DFT results

Q: What does Boltzmann equation in r2SCAN give for CaZrO3 [R3c] (temperature: 300)?
A: The average κL (r2SCAN, 300 K) is 8.7 W m-1 K-1.
In the lab, CaZrO3 (Pnma) shows a thermal conductivity of 4.6 W/(m K) (commercial dielectric ceramic grade).